hexagonal MgFeAl9 (space group P6_3/mmc); r2SCAN; field gradient Vzz (Mg): -0.19 ×10²¹ V/m²; field gradient's asymmetry (Mg): 0.00; quadrupole coupling size (Mg): 0.896 MHz; highest NQR line (Mg): 0.269 MHz; field gradient Vzz (Fe): -1.66 ×10²¹ V/m²; field gradient's asymmetry (Fe): 0.00
beta-AgAlO2; r2SCAN; field gradient Vzz (Ag): 6.42 ×10²¹ V/m²; field gradient's asymmetry (Ag): 0.73; field gradient Vzz (Al): 0.30 ×10²¹ V/m²; field gradient's asymmetry (Al): 0.25; quadrupole coupling size (Al): 1.07 MHz; highest NQR line (Al): 0.318 MHz
Ca2Ir4GeSi3 (space group P-4m2); r2SCAN; field gradient Vzz (Ca): 1.36 ×10²¹ V/m²; field gradient's asymmetry (Ca): 0.17; quadrupole coupling size (Ca): 1.34 MHz; highest NQR line (Ca): 0.287 MHz; field gradient Vzz (Ge): -5.37 ×10²¹ V/m²; field gradient's asymmetry (Ge): 0.00
tetragonal La2CuSb4 (space group P-4m2); r2SCAN+rVV10; field gradient Vzz (La): -2.41 ×10²¹ V/m²; field gradient's asymmetry (La): 0.59; quadrupole coupling size (La): 12.0 MHz; highest NQR line (La): 2.48 MHz; field gradient Vzz (Cu): 0.79 ×10²¹ V/m²; field gradient's asymmetry (Cu): 0.00
monoclinic CaPt4As6 (space group C2/c); r2SCAN; field gradient Vzz (Ca): -1.44 ×10²¹ V/m²; field gradient's asymmetry (Ca): 0.47; quadrupole coupling size (Ca): 1.42 MHz; highest NQR line (Ca): 0.297 MHz
tetragonal Pt5ZnGe (space group P4/mmm); r2SCAN; field gradient Vzz (Zn): -0.20 ×10²¹ V/m²; field gradient's asymmetry (Zn): 0.00; quadrupole coupling size (Zn): 0.582 MHz; highest NQR line (Zn): 0.174 MHz; field gradient's asymmetry (Ge): 0.00
orthorhombic YbAuCd (space group Pnma); r2SCAN; field gradient Vzz (Cd): -6.16 ×10²¹ V/m²; field gradient's asymmetry (Cd): 0.12
cubic BaPtGe (space group P2_13); r2SCAN; field gradient Vzz (Ba): -4.32 ×10²¹ V/m²; field gradient's asymmetry (Ba): 0.00; quadrupole coupling size (Ba): 24.7 MHz; highest NQR line (Ba): 12.3 MHz; field gradient Vzz (Ge): 9.82 ×10²¹ V/m²; field gradient's asymmetry (Ge): 0.00
trigonal RbCdSbBr6 (space group P312); r2SCAN+rVV10; field gradient Vzz (Rb): -1.07 ×10²¹ V/m²; field gradient's asymmetry (Rb): 0.00; quadrupole coupling size (Rb): 3.45 MHz; highest NQR line (Rb): 1.72 MHz; field gradient Vzz (Cd): -0.34 ×10²¹ V/m²; field gradient's asymmetry (Cd): 0.00
trigonal La3Al2RhO9 (space group P-3m1); r2SCAN; field gradient Vzz (Al): 0.094 ×10²¹ V/m²; field gradient's asymmetry (Al): 0.00; quadrupole coupling size (Al): 0.335 MHz; highest NQR line (Al): 0.100 MHz; field gradient Vzz (Rh): 0.47 ×10²¹ V/m²; field gradient's asymmetry (Rh): 0.00
orthorhombic SrCuVO4(OH) (space group P2_12_12_1); r2SCAN+U; field gradient Vzz (H): 3.38 ×10²¹ V/m²; field gradient's asymmetry (H): 0.04; quadrupole coupling size (H): 0.234 MHz; highest NQR line (H): 0.178 MHz
tetragonal ordered Hf0.75Ti0.25O2 (space group I-42m); r2SCAN; field gradient Vzz (Ti): 4.76 ×10²¹ V/m²; field gradient's asymmetry (Ti): 0.00; quadrupole coupling size (Ti): 28.5 MHz; highest NQR line (Ti): 6.10 MHz
tetragonal Y2AuO2 (space group I4/mmm); r2SCAN; field gradient Vzz (Y): 2.87 ×10²¹ V/m²; field gradient's asymmetry (Y): 0.00; field gradient Vzz (O): 1.15 ×10²¹ V/m²; field gradient's asymmetry (O): 0.00; quadrupole coupling size (O): 0.712 MHz; highest NQR line (O): 0.214 MHz
tetragonal CaLaON (space group P4/mmm); r2SCAN; field gradient Vzz (N): 2.33 ×10²¹ V/m²; field gradient's asymmetry (N): 0.00; quadrupole coupling size (N): 1.15 MHz; highest NQR line (N): 0.863 MHz
tetragonal MnPdPt4As (space group P4/mmm); r2SCAN; field gradient Vzz (Mn): -0.74 ×10²¹ V/m²; field gradient's asymmetry (Mn): 0.00; quadrupole coupling size (Mn): 5.92 MHz; highest NQR line (Mn): 1.78 MHz; field gradient Vzz (As): 2.65 ×10²¹ V/m²; field gradient's asymmetry (As): 0.00
monoclinic CsKFeCl4 (space group P2_1); r2SCAN+U+rVV10; field gradient Vzz (Cs): 2.88 ×10²¹ V/m²; field gradient's asymmetry (Cs): 0.94; quadrupole coupling size (Cs): 0.239 MHz; highest NQR line (Cs): 0.046 MHz; field gradient Vzz (K): -1.19 ×10²¹ V/m²; field gradient's asymmetry (K): 0.72
CuZn2Ga (space group Pmmn); r2SCAN; field gradient Vzz (Cu): 1.73 ×10²¹ V/m²; field gradient's asymmetry (Cu): 0.17; quadrupole coupling size (Cu): 9.21 MHz; highest NQR line (Cu): 4.63 MHz; field gradient Vzz (Zn): 3.26 ×10²¹ V/m²; field gradient's asymmetry (Zn): 0.06
rhombohedral SrCa2Cu2Si2 (space group R-3m); r2SCAN; field gradient Vzz (Si): 2.19 ×10²¹ V/m²; field gradient's asymmetry (Si): 0.00
orthorhombic KSbClF3 (space group Pbca); r2SCAN; field gradient Vzz (K): -1.61 ×10²¹ V/m²; field gradient's asymmetry (K): 0.47; quadrupole coupling size (K): 2.35 MHz; highest NQR line (K): 1.22 MHz; field gradient Vzz (Sb): -35.0 ×10²¹ V/m²; field gradient's asymmetry (Sb): 0.07
orthorhombic Hf3Cr2Ga6 (space group Pmmn); r2SCAN; field gradient Vzz (Cr): 3.30 ×10²¹ V/m²; field gradient's asymmetry (Cr): 0.24; quadrupole coupling size (Cr): 12.0 MHz; highest NQR line (Cr): 6.04 MHz
tetragonal Ca8Bi5P (space group I-4); r2SCAN+rVV10; field gradient Vzz (P): 2.13 ×10²¹ V/m²; field gradient's asymmetry (P): 0.00
orthorhombic MoCoB3 (space group Cmcm); r2SCAN; field gradient Vzz (Mo): 3.81 ×10²¹ V/m²; field gradient's asymmetry (Mo): 0.32; quadrupole coupling size (Mo): 2.03 MHz; highest NQR line (Mo): 0.596 MHz; field gradient Vzz (Co): 3.35 ×10²¹ V/m²; field gradient's asymmetry (Co): 0.07
cubic CaMg7 (space group Fm-3m); r2SCAN; field gradient Vzz (Ca): 0.00 ×10²¹ V/m²
tetragonal TiRh6Ge (space group P4/mmm); r2SCAN; field gradient Vzz (Ti): -1.62 ×10²¹ V/m²; field gradient's asymmetry (Ti): 0.00; quadrupole coupling size (Ti): 9.66 MHz; highest NQR line (Ti): 2.07 MHz; field gradient Vzz (Ge): 0.24 ×10²¹ V/m²; field gradient's asymmetry (Ge): 0.00